Q: What does r2SCAN+U give for CoCrF6 (P-1)?
A: The B/G is 1.01, the longitudinal sound velocity is 5.05 km s⁻¹, the speed of sound (transverse waves) is 3.30 km s⁻¹, the Debye-averaged speed of sound is 3.62 km s⁻¹, the Debye characteristic temperature is 476 K and the minimum lattice contribution to the thermal conductivity is 1.3 W/m·K.